Computed values

When TiRh4Zn2Al (space group P4/mmm) is calculated with PET-MAD-S 1.6 (machine-learned potential), the unit cell volume (Z = 1) is 109.0 Å³.
When MnPSe3 (space group R-3) is calculated with vdW-DF-cx, the conventional cell volume (hexagonal axes, Z = 6) is 676.5 Å³.
When TaAs (space group P-6m2) is calculated with GGA-PBE, the unit-cell volume is 35.25 Å³ and the number of formula units Z is 1.
When MnSc2CrO7 (space group C2/m) is calculated with r2SCAN+U, the volume of the conventional unit cell (Z = 4) is 444.0 Å³.